Compound & Symmetry & System & Method & Remark & Result \\
\hline
Zn$_2$ScAsO$_6$ & C2/c & - & r2SCAN & - & hydrostatic pressure coefficient of the energy gap 38.0 meV/GPa; calculated ∂E$_g$/∂(ln V) -6.08 eV; calculated rate of change of the minimum vertical gap with the natural logarithm of volume -6.19 eV; hydrostatic bulk modulus 160 GPa \\
CeUO$_5$ & C2/c & - & r2SCAN & - & ΔE to next CB 0.00 eV; hole mass 1.1 m0; m$_h$* (DOS) 1.7 m0; N$_v$ at 300 K 5.5e+19 cm⁻³; ΔE(VB1–VB2) 0.18 eV \\
Zr$_8$V & I4/mmm & +3% isotropic strain within the (001) plane & PBEsol+DMFT & - & max. long-lived d moment (PM state) 1.492 Bohr magnetons; largest instantaneous d-electron local moment 2.373 Bohr magnetons; quasiparticle mass enhancement 1.433 \\
Sr$_8$SbAs$_3$ & Amm2 & - & HSEsol & - & formation energy referenced to the I4/mmm phases of Sr$_2$Sb and Sr$_2$As 8.685 meV atom⁻¹ \\
Pd8Si2S & C2/m & - & r2SCAN & - & Pd 4d partial density of states at the Fermi level per eV per Pd atom 0.26; Si 3p partial density of states at the Fermi level per eV per Si atom 0.31; S 3p partial density of states at the Fermi level per eV per S atom 0.52 \\
SrLaCuO4 & I4mm & - & r2SCAN & - & enthalpy of formation -2.5 eV per atom \\
Ba$_5$LaPd$_4$ & C2/m & - & r2SCAN & - & average atomic basin volume of barium from Bader analysis 41.6 Å³; average atomic basin volume of lanthanum from Bader analysis 24.7 Å³; average atomic basin volume of palladium from Bader analysis 38.7 Å³ \\
Y$_6$Zn$_4$AlGa & C2/m & - & PBEsol & - & v$_L$ (polycrystal) 4.625 km s⁻¹; polycrystalline transverse sound velocity 2.633 km s⁻¹; θ$_D$ from elastic constants 310.8 K \\
UAu$_2$Al & Pnma & - & r2SCAN & - & ω$_p$ 2.00 eV; root-mean-square Fermi velocity 2.24 ×10⁵ m/s; product of resistivity and mean free path 30.9 ×10⁻¹⁶ Ω m²; lowest Drude plasma frequency 1.84 eV; maximum Drude plasma frequency 2.23 eV; best-axis ρλ 25.3 ×10⁻¹⁶ Ω m² \\
TiPt$_7$ & Fm-3m & - & WC & - & DOS within ~0.2 eV of E$_F$ 1.048 states/eV per atom \\
Ca$_3$Pt$_6$SiB$_2$ & R-3m & - & r2SCAN & - & shear modulus μ 69.4 GPa; E 180 GPa; lateral contraction ratio ν 0.30; theoretical density 11.6 g cm⁻³; hydrostatic bulk modulus 149 GPa; A^U 0.34 \\
LaYAs & I4/mmm & - & r2SCAN+rVV10 & - & 450 nm reflectance 38 %; 550 nm reflectance 45 %; 633 nm reflectance 51 %; 650 nm reflectance 51 % \\
FrFe(SO$_4$)$_2$ & P-3 & - & r2SCAN + SOC & - & magnetocrystalline anisotropy energy per unit volume 0.048 MJ/m³; magneto-crystalline anisotropy energy E$_{MCA}$ 0.058 meV per magnetic atom \\
YSi$_2$(10-11) [P6/mmm] on top of La$_2$TiO$_5$(001) [Pnma] & - & - & r2SCAN+rVV10 & - & shortest film–substrate distance 1.69 Å; interface dipole Δ 2.28 eV \\
Y$_5$GaTe$_5$ & C2/m & (101) face & r2SCAN+rVV10 & - & surface energy γ 0.7 J/m^2 \\
4H-SiC & - & P incorporated on the C sublattice paired with P incorporated on the Si sublattice & r2SCAN & - & minimum energy found with respect to the nearest pair for charge +2 and defect–defect distance 3.61 Å 0.06 eV \\
CaAu$_3$Si & P4/nmm & - & r2SCAN & - & principal component of the electric field gradient at the calcium site 0.81 ×10²¹ V/m²; EFG asymmetry parameter η at the Ca site 0.00; magnitude of C$_Q$(Ca) 0.798 MHz; highest-frequency Ca NQR line 0.171 MHz; EFG asymmetry parameter η at the Si site 0.00 \\
BaPdS$_2$ & Cmcm & T/K = 300 & r2SCAN+rVV10 & - & a-axis κ$_{ph}$ within one 100 nm crystallite 1.5 W/m·K; lattice contribution to the thermal conductivity along b within one grain of size 100 nm 1.3 W/m·K; κ$_L$ along c in a single 100 nm grain 2.6 W/m·K \\
SrLaZn$_2$Si$_2$ & P-3m1 & - & r2SCAN & metallic, and in good metals electrons carry most of the heat & κ$_e$ (Wiedemann–Franz, 300 K) 9.7 W/m·K; bulk/shear modulus ratio 1.32; longitudinal wave velocity 5.19 km s⁻¹; shear-wave speed c$_s$ 3.19 km s⁻¹; average sound velocity 3.52 km s⁻¹; Debye temp. 367 K; lower limit of lattice thermal conductivity 0.79 W/m·K \\
Li$_5$YO$_4$ & P2/m & - & r2SCAN & - & ΔE(VB1–VB2) 0.06 eV \\
Mn$_4$Pd$_5$Ag & Pmmm & - & r2SCAN & - & net magnetization 0.0 Bohr magnetons per atom \\
purple plague (AuAl2) & Fm-3m & - & AM05 & - & DOS within ~0.2 eV of E$_F$ 0.301 states/eV per atom; average Fermi velocity 11.04 10⁵ m/s \\
ScSeS & P-1 & - & HSE06 & - & calculated band gap 1.9 eV \\
BaGaAl & Cm & - & r2SCAN & - & ε″ (interband, 0.5 eV) 24; ε″ (interband, 0.75 eV) 24; ε″ (interband, 1 eV) 18; ε″ (interband, 1.25 eV) 18; ε″ (interband, 1.5 eV) 19; ε″ (interband, 2 eV) 15 \\